Computed values

Rb5I3Br2 [C2/m] by r2SCAN+rVV10 shifted to the HSE06 gap => onset of direct absorption at 1 per μm 4.93 eV, calculated onset above band gap 0.06 eV, onset of direct absorption at 10 per μm 5.93 eV, direct absorption at 589 nm 0.00 per μm, efficiency of an ideal solar cell 0.5 μm thick by direct absorption 0.0 %
Cd₂RbCs₂Cl₇ [I4/mmm] by r2SCAN+rVV10 shifted to the HSE06 gap => onset of direct absorption at 1 per μm 4.49 eV, calculated onset above band gap 0.61 eV, onset of direct absorption at 10 per μm 5.99 eV, direct absorption at 589 nm 0.00 per μm, efficiency of an ideal solar cell 0.5 μm thick by direct absorption 0.0 %
Mn₄OF₆ [P4₂/nmc] by r2SCAN+U shifted to the HSE06 gap => onset of direct absorption at 1 per μm 4.73 eV, calculated onset above band gap 0.62 eV, onset of direct absorption at 10 per μm 6.17 eV, direct absorption at 589 nm 0.00 per μm, efficiency of an ideal solar cell 0.5 μm thick by direct absorption 0.0 %
TlAs₄O₆I [P6/mmm] by r2SCAN+rVV10 shifted to the HSE06 gap => onset of direct absorption at 1 per μm 4.34 eV, calculated onset above band gap 0.67 eV, onset of direct absorption at 10 per μm 4.41 eV, direct absorption at 589 nm 0.00 per μm, efficiency of an ideal solar cell 0.5 μm thick by direct absorption 0.0 %